Calculated properties

lithium scandium bromide LiSc3Br8 (space group R-3m) / r2SCAN+rVV10 / magnetic moment per formula unit: 2.00 μB